{"compound": "S6Sc3Y2", "space_group": "C2/m", "method": "r2SCAN", "interband ε2 (0.5 eV)": 2.3, "interband ε2 (0.75 eV)": 19, "interband ε2 (1 eV)": 9.7, "interband ε2 (1.25 eV)": 4.2, "interband ε2 (1.5 eV)": 2.3, "interband ε2 (2 eV)": 1.6}
{"compound": "GaLa2Pt3", "space_group": "Fmmm", "method": "r2SCAN", "interband ε2 (0.5 eV)": 87, "interband ε2 (0.75 eV)": 58, "interband ε2 (1 eV)": 32, "interband ε2 (1.25 eV)": 22, "interband ε2 (1.5 eV)": 17, "interband ε2 (2 eV)": 12}
{"compound": "AgCa6Pt", "space_group": "Amm2", "method": "r2SCAN", "interband ε2 (0.5 eV)": 73, "interband ε2 (0.75 eV)": 49, "interband ε2 (1 eV)": 29, "interband ε2 (1.25 eV)": 16, "interband ε2 (1.5 eV)": 11, "interband ε2 (2 eV)": 6.1}
{"compound": "Ga12NiSc4", "space_group": "Im-3m", "method": "r2SCAN", "interband ε2 (3 eV)": 19, "interband ε2 (5 eV)": 10}
{"compound": "GeNiZr2", "space_group": "P21/m", "method": "r2SCAN", "interband ε2 (3 eV)": 12, "interband ε2 (5 eV)": 11}
{"compound": "Ni8P2S", "space_group": "C2/m", "method": "r2SCAN", "interband ε2 (3 eV)": 11, "interband ε2 (5 eV)": 6.1}
{"compound": "Ba2Pd5Sb", "space_group": "I4mm", "method": "r2SCAN", "interband ε2 (3 eV)": 9.5, "interband ε2 (5 eV)": 5.2}
{"compound": "Ca2NRuZn", "space_group": "P4/mmm", "method": "r2SCAN", "interband ε2 (0.5 eV)": 36, "interband ε2 (0.75 eV)": 25, "interband ε2 (1 eV)": 28, "interband ε2 (1.25 eV)": 27, "interband ε2 (1.5 eV)": 21, "interband ε2 (2 eV)": 13}
{"compound": "AgGeSn2Te4", "space_group": "P2/m", "method": "r2SCAN+rVV10", "interband ε2 (0.5 eV)": 26, "interband ε2 (0.75 eV)": 39, "interband ε2 (1 eV)": 47, "interband ε2 (1.25 eV)": 49, "interband ε2 (1.5 eV)": 49, "interband ε2 (2 eV)": 28}
{"compound": "PmTbIn2Te4", "space_group": "P2/m", "method": "r2SCAN+rVV10", "interband ε2 (0.5 eV)": 0.02, "interband ε2 (0.75 eV)": 0.02, "interband ε2 (1 eV)": 0.03, "interband ε2 (1.25 eV)": 0.23, "interband ε2 (1.5 eV)": 1.3, "interband ε2 (2 eV)": 3.0}
{"compound": "AlYZn3", "space_group": "I4mm", "method": "r2SCAN", "interband ε2 (3 eV)": 16, "interband ε2 (5 eV)": 6.8}
{"compound": "RhScZr", "space_group": "Cmcm", "method": "r2SCAN", "interband ε2 (0.5 eV)": 67, "interband ε2 (0.75 eV)": 53, "interband ε2 (1 eV)": 39, "interband ε2 (1.25 eV)": 37, "interband ε2 (1.5 eV)": 31, "interband ε2 (2 eV)": 20}
{"compound": "Ge4Mg7Sr3", "space_group": "C2/m", "method": "r2SCAN", "interband ε2 (3 eV)": 18, "interband ε2 (5 eV)": 4.7}
{"compound": "Ca4Ga2N", "space_group": "I41/amd", "method": "r2SCAN", "interband ε2 (0.5 eV)": 3.9, "interband ε2 (0.75 eV)": 5.9, "interband ε2 (1 eV)": 9.9, "interband ε2 (1.25 eV)": 15, "interband ε2 (1.5 eV)": 19, "interband ε2 (2 eV)": 16}
{"compound": "NdGeSi", "space_group": "Imma", "method": "r2SCAN", "interband ε2 (0.5 eV)": 65, "interband ε2 (0.75 eV)": 54, "interband ε2 (1 eV)": 43, "interband ε2 (1.25 eV)": 38, "interband ε2 (1.5 eV)": 30, "interband ε2 (2 eV)": 18}
{"compound": "Cu2Si3Y3", "space_group": "Cmcm", "method": "r2SCAN", "interband ε2 (0.5 eV)": 39, "interband ε2 (0.75 eV)": 33, "interband ε2 (1 eV)": 25, "interband ε2 (1.25 eV)": 21, "interband ε2 (1.5 eV)": 19, "interband ε2 (2 eV)": 16}
{"compound": "Sr4YSe5", "space_group": "I4/m", "method": "r2SCAN+rVV10", "interband ε2 (0.5 eV)": 2.2, "interband ε2 (0.75 eV)": 1.6, "interband ε2 (1 eV)": 0.84, "interband ε2 (1.25 eV)": 0.58, "interband ε2 (1.5 eV)": 0.40, "interband ε2 (2 eV)": 0.21}
{"compound": "BaCu2Ir", "space_group": "R3m", "method": "r2SCAN", "interband ε2 (0.5 eV)": 21, "interband ε2 (0.75 eV)": 23, "interband ε2 (1 eV)": 21, "interband ε2 (1.25 eV)": 15, "interband ε2 (1.5 eV)": 15, "interband ε2 (2 eV)": 14}
{"compound": "As2RhSr", "space_group": "Cmcm", "method": "r2SCAN", "interband ε2 (3 eV)": 7.6, "interband ε2 (5 eV)": 7.9}
{"compound": "Ba2Zn4InGa3", "space_group": "P-4m2", "method": "r2SCAN", "interband ε2 (0.5 eV)": 32, "interband ε2 (0.75 eV)": 24, "interband ε2 (1 eV)": 23, "interband ε2 (1.25 eV)": 23, "interband ε2 (1.5 eV)": 19, "interband ε2 (2 eV)": 17}
{"compound": "Ga16La4Rh3", "space_group": "P4/mmm", "method": "r2SCAN", "interband ε2 (3 eV)": 15, "interband ε2 (5 eV)": 9.2}
{"compound": "Sr2Zn3SnGe4", "space_group": "P-4m2", "method": "r2SCAN", "interband ε2 (0.5 eV)": 15, "interband ε2 (0.75 eV)": 10, "interband ε2 (1 eV)": 14, "interband ε2 (1.25 eV)": 20, "interband ε2 (1.5 eV)": 20, "interband ε2 (2 eV)": 21}
{"compound": "AgAl2MgY4", "space_group": "R-3m", "method": "r2SCAN", "interband ε2 (0.5 eV)": 23, "interband ε2 (0.75 eV)": 30, "interband ε2 (1 eV)": 22, "interband ε2 (1.25 eV)": 27, "interband ε2 (1.5 eV)": 28, "interband ε2 (2 eV)": 20}
{"compound": "Ta2V3C4", "space_group": "C2/m", "method": "r2SCAN", "interband ε2 (0.5 eV)": 63, "interband ε2 (0.75 eV)": 57, "interband ε2 (1 eV)": 39, "interband ε2 (1.25 eV)": 32, "interband ε2 (1.5 eV)": 25, "interband ε2 (2 eV)": 19}
{"compound": "GaPtSrZn2", "space_group": "Imm2", "method": "r2SCAN", "interband ε2 (3 eV)": 6.7, "interband ε2 (5 eV)": 5.6}
{"compound": "Ga3LaZn4", "space_group": "P4/mmm", "method": "r2SCAN", "interband ε2 (3 eV)": 21, "interband ε2 (5 eV)": 6.6}
{"compound": "Ag4AuLi4", "space_group": "I4/mmm", "method": "r2SCAN", "interband ε2 (0.5 eV)": 91, "interband ε2 (0.75 eV)": 55, "interband ε2 (1 eV)": 36, "interband ε2 (1.25 eV)": 23, "interband ε2 (1.5 eV)": 14, "interband ε2 (2 eV)": 5.2}
{"compound": "Mn2MoNb3", "space_group": "P4/mmm", "method": "r2SCAN", "interband ε2 (3 eV)": 21, "interband ε2 (5 eV)": 15}
{"compound": "Hg·NH3", "space_group": "Aem2", "method": "r2SCAN+rVV10", "interband ε2 (3 eV)": 7.7, "interband ε2 (5 eV)": 4.7}
{"compound": "AlPtTi2", "space_group": "F-43m", "method": "r2SCAN", "interband ε2 (0.5 eV)": 2.4, "interband ε2 (0.75 eV)": 11, "interband ε2 (1 eV)": 22, "interband ε2 (1.25 eV)": 19, "interband ε2 (1.5 eV)": 16, "interband ε2 (2 eV)": 24}
{"compound": "Zr4NbNi4P4", "space_group": "I4/m", "method": "r2SCAN", "interband ε2 (0.5 eV)": 47, "interband ε2 (0.75 eV)": 39, "interband ε2 (1 eV)": 30, "interband ε2 (1.25 eV)": 26, "interband ε2 (1.5 eV)": 23, "interband ε2 (2 eV)": 17}
{"compound": "AlHf2Zn3", "space_group": "P63/mmc", "method": "r2SCAN", "interband ε2 (3 eV)": 12, "interband ε2 (5 eV)": 11}